compound  space group  method  result
CaIn5Ga  P4/mmm  r2SCAN  mean Bader basin volume (Ca) 14.8 Å³; mean Bader basin volume (In) 29.0 Å³; mean Bader basin volume (Ga) 20.9 Å³
Sr2Au3Ga4Sb  P-4m2, #115  r2SCAN  mean Bader basin volume (Sr) 19.4 Å³; mean Bader basin volume (Au) 28.1 Å³; mean Bader basin volume (Ga) 18.0 Å³; mean Bader basin volume (Sb) 28.0 Å³
CuV2(PO4)3  C2, #5  r²SCAN+U  mean Bader basin volume (Cu) 11.7 Å³; mean Bader basin volume (V) 7.0 Å³; mean Bader basin volume (P) 2.8 Å³; mean Bader basin volume (O) 14.9 Å³
Y3CuAg  Cmcm  r2SCAN  mean Bader basin volume (Y) 20.8 Å³; mean Bader basin volume (Cu) 27.5 Å³; mean Bader basin volume (Ag) 31.2 Å³
Pb2V2O5(SeO3)2  P-1, #2  r2SCAN  mean Bader basin volume (Pb) 21.7 Å³; mean Bader basin volume (V) 6.7 Å³; mean Bader basin volume (Se) 13.9 Å³; mean Bader basin volume (O) 14.0 Å³
Sc5Ru4Ir  P4/mmm, #123  r2SCAN  mean Bader basin volume (Sc) 9.9 Å³; mean Bader basin volume (Ru) 22.5 Å³; mean Bader basin volume (Ir) 23.9 Å³
C7H6ClNO4S  P-1, #2  r²SCAN+rVV10  mean Bader basin volume (C) 10.3 Å³; mean Bader basin volume (H) 5.5 Å³; mean Bader basin volume (O) 16.6 Å³; mean Bader basin volume (N) 6.9 Å³; mean Bader basin volume (S) 6.9 Å³; mean Bader basin volume (Cl) 27.6 Å³
C6H16F2N2O6SU  P-1, #2  r²SCAN+rVV10  mean Bader basin volume (F) 14.4 Å³
AlV3O9  C2/c, #15  r2SCAN  mean Bader basin volume (Al) 3.2 Å³; mean Bader basin volume (V) 7.7 Å³; mean Bader basin volume (O) 17.1 Å³
PdCrSbO6  P42nm, #102  r²SCAN+U  mean Bader basin volume (Pd) 10.8 Å³; mean Bader basin volume (Cr) 7.6 Å³; mean Bader basin volume (Sb) 9.0 Å³; mean Bader basin volume (O) 11.5 Å³
Cs4Sr3F10  I4/mmm, #139  r2SCAN  mean Bader basin volume (Cs) 37.1 Å³; mean Bader basin volume (Sr) 16.3 Å³; mean Bader basin volume (F) 18.2 Å³
CrRh5Zn2  I4/mmm  r2SCAN  mean Bader basin volume (Cr) 9.6 Å³; mean Bader basin volume (Rh) 15.3 Å³; mean Bader basin volume (Zn) 10.8 Å³
CaSF  Cmce, #64  r2SCAN  mean Bader basin volume (Ca) 12.3 Å³; mean Bader basin volume (S) 24.5 Å³; mean Bader basin volume (F) 14.8 Å³
Zr4PdN2  Cmcm  r2SCAN  mean Bader basin volume (Zr) 14.5 Å³; mean Bader basin volume (Pd) 25.9 Å³; mean Bader basin volume (N) 13.2 Å³
U2Am3O10  C2/m, #12  r²SCAN+U  mean Bader basin volume (U) 14.8 Å³; mean Bader basin volume (Am) 16.0 Å³; mean Bader basin volume (O) 12.1 Å³
PdAm(IO3)4  P1, #1  r2SCAN  mean Bader basin volume (Pd) 21.5 Å³; mean Bader basin volume (Am) 18.2 Å³; mean Bader basin volume (I) 17.1 Å³; mean Bader basin volume (O) 15.1 Å³
Ca2Mg2PuN4  C2/m, #12  r2SCAN  mean Bader basin volume (Ca) 13.7 Å³; mean Bader basin volume (Mg) 5.8 Å³; mean Bader basin volume (Pu) 16.6 Å³; mean Bader basin volume (N) 20.2 Å³
Y8Bi3Te4Se  R-3m, #166  r²SCAN+rVV10  mean Bader basin volume (Y) 17.2 Å³; mean Bader basin volume (Bi) 42.9 Å³; mean Bader basin volume (Te) 41.4 Å³; mean Bader basin volume (Se) 34.0 Å³
MnPd12Cu6  R-3, #148  r2SCAN  mean Bader basin volume (Mn) 10.5 Å³; mean Bader basin volume (Pd) 15.5 Å³; mean Bader basin volume (Cu) 11.4 Å³
TeS7Cl2  Pnma, #62  r²SCAN+rVV10  mean Bader basin volume (Te) 24.6 Å³; mean Bader basin volume (S) 25.3 Å³; mean Bader basin volume (Cl) 29.2 Å³
MnFe4  Fmmm, #69  r2SCAN  mean Bader basin volume (Mn) 12.1 Å³; mean Bader basin volume (Fe) 12.1 Å³
Ac2MgGa7  P-4m2, #115  r2SCAN  mean Bader basin volume (Ac) 26.8 Å³; mean Bader basin volume (Mg) 7.2 Å³; mean Bader basin volume (Ga) 22.7 Å³
Pt8Zn2Al  C2/m, #12  r2SCAN  mean Bader basin volume (Pt) 17.2 Å³; mean Bader basin volume (Zn) 10.0 Å³; mean Bader basin volume (Al) 5.1 Å³
K2TlAlO4  I-4, #82  r2SCAN  mean Bader basin volume (K) 19.1 Å³; mean Bader basin volume (Tl) 19.5 Å³; mean Bader basin volume (Al) 3.7 Å³; mean Bader basin volume (O) 17.6 Å³